Q: What does r²SCAN give for AcPtS₃Y (No. 63)?
A: The net spin moment is 0.0 μB per atom.

Task: estimate the r²SCAN result for BiO₃RbSr (No. 173).
Answer: net spin moment 0.0 μB per atom

Task: estimate the r2SCAN+U result for VTcCl5F (P1).
Answer: net spin moment 0.0 μB per atom

Q: What does r²SCAN give for hexagonal CsMnF3 (P63/mmc)?
A: The net spin moment is 0.0 μB per atom.

Task: estimate the r2SCAN+rVV10 result for Sn2OF2 (Amm2).
Answer: net spin moment 0.0 μB per atom

Task: estimate the r2SCAN+U result for La₂MnO₆Ti (No. 14).
Answer: net spin moment 0.0 μB per atom

Task: estimate the HSEsol result for RbAu (Pm-3m).
Answer: net spin moment 0.0 μB per atom

Task: estimate the r²SCAN result for BaMg3SiN4 (I41/a).
Answer: net spin moment 0.0 μB per atom

Task: estimate the r2SCAN+rVV10 result for LiY2CuTe4 (P3m1).
Answer: net spin moment 0.0 μB per atom

Task: estimate the r²SCAN result for AsCsO₆W (No. 149).
Answer: net spin moment 0.0 μB per atom

Q: What does r2SCAN+U give for CuF₈V (No. 65)?
A: The net spin moment is 0.0 μB per atom.

Task: estimate the r²SCAN result for LiMg₂Rh₂Sb (No. 38).
Answer: net spin moment 0.1 μB per atom

Task: estimate the r2SCAN+rVV10 result for AsRbSr (No. 129).
Answer: net spin moment 0.0 μB per atom

Q: What does r²SCAN give for Mn₃Os (No. 71)?
A: The net spin moment is 0.0 μB per atom.

Task: estimate the GGA-PBE result for C₄ReSc₃ (No. 71).
Answer: net spin moment 0.0 μB per atom

Task: estimate the GGA-PBE result for CrVO4-type indium(III) phosphate.
Answer: net spin moment 0.0 μB per atom